## Ca2BiF2 in I4/mmm
r2SCAN results
abs. cross section per particle volume (small sphere in water, 400–700 nm): 40 μm²/μm³
abs. cross section per particle volume (small sphere in water, 700–1350 nm): 1.5 μm²/μm³

## CuLaNiSn<sub>2</sub> in P4/nmm
r2SCAN results
abs. cross section per particle volume (small sphere in water, 400–700 nm): 19 μm²/μm³
abs. cross section per particle volume (small sphere in water, 700–1350 nm): 6.8 μm²/μm³

## AgLa<sub>4</sub>NSi in Cmcm
r2SCAN results
abs. cross section per particle volume (small sphere in water, 400–700 nm): 20 μm²/μm³
abs. cross section per particle volume (small sphere in water, 700–1350 nm): 5.6 μm²/μm³

## AgAl<sub>6</sub> in P-1
r2SCAN results
abs. cross section per particle volume (small sphere in water, 400–700 nm): 4.8 μm²/μm³
abs. cross section per particle volume (small sphere in water, 700–1350 nm): 1.3 μm²/μm³

## Ag<sub>2</sub>CuMg<sub>3</sub> in P4/mmm
r2SCAN results
abs. cross section per particle volume (small sphere in water, 400–700 nm): 11 μm²/μm³
abs. cross section per particle volume (small sphere in water, 700–1350 nm): 3.1 μm²/μm³

## Ga<sub>3</sub>InIr<sub>4</sub>La<sub>2</sub> in P-4m2
r2SCAN results
abs. cross section per particle volume (small sphere in water, 400–700 nm): 14 μm²/μm³
abs. cross section per particle volume (small sphere in water, 700–1350 nm): 4.8 μm²/μm³

## Rh<sub>2</sub>ScSi in I4/mmm
r2SCAN results
abs. cross section per particle volume (small sphere in water, 400–700 nm): 14 μm²/μm³
abs. cross section per particle volume (small sphere in water, 700–1350 nm): 4.2 μm²/μm³

## NbRh<sub>4</sub>Zr<sub>5</sub> in P4/mmm
r2SCAN results
abs. cross section per particle volume (small sphere in water, 400–700 nm): 17 μm²/μm³
abs. cross section per particle volume (small sphere in water, 700–1350 nm): 4.4 μm²/μm³